Computed values

crystal, space group, theory, result
L12 Pt3Sn, Pm-3m, sX-LDA, unit cell volume 63.02 Å³; number of formula units Z 1; volume per atom 15.76 Å³
Cr4O5F2, "C2/c, monoclinic", r2SCAN+U+rVV10, unit cell volume (Z = 4) 456.7 Å³; volume per atom 10.38 Å³
Sn2CrHf, "I4/mmm, tetragonal", r²SCAN, unit cell volume 334.9 Å³; number of atoms in the cell 16
InBN2, "Cm, monoclinic", GGA-PBE, unit cell volume (Z = 4) 166.2 Å³
SnHf3O8, "P4/mmm, tetragonal", MACE-MPA-0 (machine-learned potential), unit cell volume (12 atoms) 131.4 Å³
Rh5Hf, "Cmmm, orthorhombic", PET-OMAD-S (machine-learned potential), unit cell volume (Z = 2) 172.2 Å³
CuSiF6, "P-31c, trigonal", GGA-PBEsol, unit cell volume 169.9 Å³; number of formula units Z 2
Ti4Sc2BeLiN7, "R3m, rhombohedral", r²SCAN, "unit cell volume (hexagonal axes, Z = 3) 423.4 Å³"
Mo4CrMn3, P4/mmm, GGA-PBEsol, unit cell volume (8 atoms) 103.9 Å³
In2Tl2K2RbI7, "I4/mmm, tetragonal", HSE, unit cell volume 1275 Å³; number of atoms in the cell 28
Ba2AuBi, Fm-3m, PBEsol+D3(BJ), unit cell volume (Z = 4) 525.3 Å³; volume per atom 32.83 Å³
TcNaCl6, "R-3m, rhombohedral", GGA-PBEsol, unit cell volume (hexagonal axes) 698.1 Å³; number of atoms in the cell 24
Ag3Cs3P2, "R-3m, rhombohedral", r2SCAN+rVV10, "unit cell volume (hexagonal axes, 24 atoms) 737.5 Å³"
Pt5EuH3, "P6mm, hexagonal", r²SCAN, unit cell volume 126.0 Å³; number of atoms in the cell 9
Cd6S4TeSe, Cm, optB88-vdW, unit cell volume (Z = 2) 552.2 Å³; volume per atom 23.01 Å³
GaBiO3, "R32, rhombohedral", SevenNet-0 (machine-learned potential), "unit cell volume (hexagonal axes, Z = 6) 397.6 Å³"